Simulation summary

compound, symmetry, method, result, measured
tetragonal KSrAsO4·8H2O, I41md, r2SCAN, "hydrostatic pressure coefficient of the energy gap 125 meV/GPa; calculated slope of E_g versus the natural logarithm of volume -5.06 eV; calculated direct band gap deformation potential ∂E_g,dir/∂ln V -5.06 eV; bulk modulus (K) 40.4 GPa", -
BaTa2O6, Pbam, HSE06, calculated direct band gap 5.08 eV; calculated band gap in the presence of spin-orbit coupling 4.45 eV; calculated lowest direct bandgap including spin-orbit interaction 5.05 eV, "BaTa2O6 (orthorhombic): band gap = 4.1 eV; BaTa2O6 (tetragonal, P4/mbm): band gap = 3.8 eV"